Calculated properties

According to DD-RSH-CAM, the point defect V_Tb in TbBi2O4Br [P4/mmm] (remark: further charges may be stable; 4f levels left out) has a charge-state transition level (+3/+2) under the CBM of 2.44 eV, a charge-state transition level (+1/0) referenced to the VBM of 1.15 eV and a charge-state transition level (+1/0) under the CBM of 1.69 eV.

At the r2SCAN level, La3Pt2Zn4 [C2/m] shows an ε1 at 633 nm of -12 and an imaginary part of the relative permittivity at 633 nm of 10.

According to r2SCAN, Mg5WIr6 [Immm] has a L* of 78, a colour parameter a* of -1, a b* coordinate in CIELAB colour space of 0.00 and a colour coordinate C* (CIELAB) of 2.

At the HSE06 level, AlInAs2 (112) [P-4m2] [zincblende (110)] with an InP (110) [F-43m] overlayer, coincidence cell 2 (remark: not checked against measurements) shows a VBM of InP relative to AlInAs2 of -0.23 eV and a CBM of InP relative to AlInAs2 of -0.25 eV.

At the r2SCAN level, ZnBe3O4 [I-42m] shows a mean atomic volume of 7.9 Å³ per atom.

According to r2SCAN, hexagonal NiTe has a free-carrier plasma frequency of 4.77 eV, an rms Fermi velocity ⟨v_F²⟩^(1/2) of 5.06 ×10⁵ m/s, an interconnect figure of merit ρλ of 12.0 ×10⁻¹⁶ Ω m², a smallest intraband plasma frequency of 4.67 eV, a maximum plasma frequency of 4.96 eV and a ρλ along the most favorable axis of 10.9 ×10⁻¹⁶ Ω m².

According to HSE06 with spin–orbit coupling, BaZnZr2N4 [Cmcm] has an intrinsic Seebeck coefficient at 900 K with DOS scattering of -832 μV K⁻¹.

According to AM05, RbKPdCl4 [Pmmm] (remark: doubtful) has an electron effective mass of 1.48 mₑ.